{"formula": "ScMg2Ga6", "sg": "P6/mmm, No. 191", "xc": "DFT-r2SCAN", "Bader volume averaged over Sc sites [Å³]": 12.5, "Bader volume averaged over Mg sites [Å³]": 6.5, "Bader volume averaged over Ga sites [Å³]": 22.4}
{"formula": "AgZn11Ga17", "sg": "Cm, No. 8", "xc": "DFT-r2SCAN", "Bader volume averaged over Ag sites [Å³]": 18.8, "Bader volume averaged over Zn sites [Å³]": 15.3, "Bader volume averaged over Ga sites [Å³]": 17.6}
{"formula": "Rb3K2CuSb2", "sg": "R-3m, No. 166", "xc": "r2SCAN+rVV10", "Bader volume averaged over Rb sites [Å³]": 31.5, "Bader volume averaged over K sites [Å³]": 24.1, "Bader volume averaged over Cu sites [Å³]": 26.2, "Bader volume averaged over Sb sites [Å³]": 62.2}
{"formula": "C16H15Br3S2", "sg": "P-1", "xc": "r2SCAN+rVV10", "Bader volume averaged over C sites [Å³]": 9.4, "Bader volume averaged over H sites [Å³]": 6.9, "Bader volume averaged over S sites [Å³]": 24.4, "Bader volume averaged over Br sites [Å³]": 36.0}
{"formula": "Ta4NiAl", "sg": "P4/mcc", "xc": "DFT-r2SCAN", "Bader volume averaged over Ta sites [Å³]": 17.3, "Bader volume averaged over Ni sites [Å³]": 14.3, "Bader volume averaged over Al sites [Å³]": 13.0}
{"formula": "fergusonite yttrium niobate", "sg": "C2/c, No. 15", "xc": "DFT-r2SCAN", "Bader volume averaged over Y sites [Å³]": 11.8, "Bader volume averaged over Nb sites [Å³]": 9.6, "Bader volume averaged over O sites [Å³]": 13.1}
{"formula": "CaNi4AsP2", "sg": "P4/mmm", "xc": "DFT-r2SCAN", "Bader volume averaged over Ca sites [Å³]": 11.8, "Bader volume averaged over Ni sites [Å³]": 12.1, "Bader volume averaged over As sites [Å³]": 15.9, "Bader volume averaged over P sites [Å³]": 17.1}
{"formula": "Y5Co5Ga", "sg": "Cmcm, No. 63", "xc": "DFT-r2SCAN", "Bader volume averaged over Y sites [Å³]": 17.3, "Bader volume averaged over Co sites [Å³]": 22.0, "Bader volume averaged over Ga sites [Å³]": 21.3}
{"formula": "Mg4Ag5Ga2", "sg": "P2/m, No. 10", "xc": "DFT-r2SCAN", "Bader volume averaged over Mg sites [Å³]": 6.4, "Bader volume averaged over Ag sites [Å³]": 25.6, "Bader volume averaged over Ga sites [Å³]": 23.0}
{"formula": "SrMn3O(PO4)3", "sg": "P21/m, No. 11", "xc": "r2SCAN+U", "Bader volume averaged over Sr sites [Å³]": 16.6, "Bader volume averaged over Mn sites [Å³]": 8.4, "Bader volume averaged over P sites [Å³]": 2.8, "Bader volume averaged over O sites [Å³]": 14.6}
{"formula": "PtIn5", "sg": "P21/m, No. 11", "xc": "DFT-r2SCAN", "Bader volume averaged over Pt sites [Å³]": 24.5, "Bader volume averaged over In sites [Å³]": 23.3}
{"formula": "AcAgHg", "sg": "P-6m2", "xc": "DFT-r2SCAN", "Bader volume averaged over Ac sites [Å³]": 27.3, "Bader volume averaged over Ag sites [Å³]": 26.2, "Bader volume averaged over Hg sites [Å³]": 30.1}